Simulation summary

compound	space group	system	functional	median free path of the heat carriers [nm]	median vg (heat carriers) [km s⁻¹]	median lifetime of heat-carrying phonons [ps]
pyrochlore Sm2Tc2O7	-	at a temperature of 300 K	r2SCAN meta-GGA	48	3.2	13
ν-DyBO3	P-1	at 600 K	r2SCAN meta-GGA	8.9	2.8	2.8